intermetallic TaW (Pm-3m, No. 221) / GGA-PBEsol / unit cell volume (2 atoms): 33.07 Å³ / volume per atom: 16.54 Å³
Ca₂Pd₁₂Si₇ (calcium palladium silicide) (P-3, No. 147) / r²SCAN / cell volume V (21 atoms): 328.2 Å³
Tl₂Na₃Ag₃Se₄ (thallium sodium silver selenide) (Cm, No. 8) / GGA-PBE / conventional cell volume (Z = 2): 671.8 Å³
CsLiSe (cesium lithium selenide) (P4/nmm, No. 129) / LDA / unit cell volume: 159.2 Å³ / number of formula units Z: 2
RbAuBrCl₂ (P4/m, No. 83) / r²SCAN+rVV10 / unit cell volume: 589.6 Å³ / number of atoms in the cell: 20
TaNbV (Imma) / GGA-PBE / unit cell volume (12 atoms): 202.9 Å³
intermetallic ScPdGa (P-6m2, No. 187) / r²SCAN / unit cell volume (Z = 1): 52.20 Å³
Pb₄Si₅Ge₃ (P3m1, No. 156) / GGA-PBE / conventional cell volume: 335.8 Å³ / number of formula units Z: 1
Ho2GeO5 (P21/c) / r²SCAN / unit cell volume: 423.0 Å³ / number of atoms in the cell: 32 / volume per atom: 13.22 Å³
CdHg₃Te₄ (cadmium mercury telluride) (I-42m, No. 121) / B3LYP / volume of the unit cell: 604.3 Å³ / number of formula units Z: 2
BaCaO₂ (barium calcium oxide) (P4/mmm, No. 123) / vdW-DF-cx / unit cell volume: 70.84 Å³ / number of formula units Z: 1 / volume per atom: 17.71 Å³
AlSCl (Iba2, No. 45) / r²SCAN+rVV10 / volume of the unit cell (Z = 8): 591.6 Å³ / volume per atom: 24.65 Å³
SrCaAl4O8 (Pm) / vdW-DF / unit-cell volume: 159.8 Å³ / number of formula units Z: 1
Ru₂Ge₃ (ruthenium germanide) (P-4c2, No. 116) / GGA-PBEsol / unit-cell volume (Z = 4): 300.7 Å³
magnesium gallium selenide (R-3m, No. 166) / HSE06+D3 / unit-cell volume (hexagonal axes): 485.7 Å³ / number of formula units Z: 3 / volume per atom: 23.13 Å³
KLaSn2O6 (P4/mmm) / r²SCAN / unit cell volume: 133.8 Å³ / number of formula units Z: 1 / volume per atom: 13.38 Å³
Na₂GeSeS₂ (Cmc2₁, No. 36) / r²SCAN / volume of the unit cell: 632.2 Å³ / number of atoms in the cell: 24 / volume per atom: 26.34 Å³
BeGa2S4 (I-4) / r²SCAN / volume of the unit cell (Z = 2): 268.7 Å³
C20H12O5W (P-1) / r²SCAN+rVV10 / cell volume V (76 atoms): 836.0 Å³
Sc₆GaSe₃S₂ (C2/m, No. 12) / r²SCAN / cell volume V (24 atoms): 471.1 Å³
PbMgS2 (I-42d) / PET-MAD-S 1.6 (machine-learned potential) / unit cell volume: 451.9 Å³ / number of formula units Z: 4
CaSnGe₆Se₈ (Immm, No. 71) / r²SCAN+rVV10 / unit cell volume (32 atoms): 740.2 Å³
NbS (P-6m2) / GGA-PBEsol / conventional cell volume (2 atoms): 30.34 Å³
SrCoGaO6 (P312) / PET-OMat-S (machine-learned potential) / unit cell volume (Z = 1): 120.0 Å³
C₁₆H₁₆N₂Te₄ (P-1, No. 2) / r²SCAN+D3(BJ) / volume of the conventional unit cell (Z = 1): 469.0 Å³
LaSnO (lanthanum tin oxide) (P4/nmm, No. 129) / rev-vdW-DF2 / unit-cell volume (6 atoms): 139.1 Å³
Y₂SiSe (R-3m, No. 166) / r²SCAN-L / unit cell volume (hexagonal axes, 12 atoms): 296.2 Å³
NbTe₅ (niobium telluride) (Cmcm, No. 63) / r²SCAN+rVV10 / cell volume V: 774.2 Å³ / number of formula units Z: 4
NaLiZrSe3 (C2/m) / GGA-PBEsol / volume of the unit cell (Z = 4): 522.4 Å³
CsGaH (cesium gallium hydride) (C2/m, No. 12) / r²SCAN+rVV10 / volume of the conventional unit cell: 324.7 Å³ / number of formula units Z: 4
ScB₄Al₃N₈ (Pm, No. 6) / PET-OMAD-S+D3(BJ) (machine-learned potential) / volume of the unit cell: 136.9 Å³ / number of formula units Z: 1
CuOsO3 (C2/m) / r²SCAN / volume of the conventional unit cell: 279.6 Å³ / number of formula units Z: 4